DFT results

crystal; space group; method; magnetic moment per atom [μB per atom]
BiCu₃Fe₄O₁₂; Im3̄; r2SCAN; 0.7
AgNiGaF₆; P3̄1c; r2SCAN+U; 0.2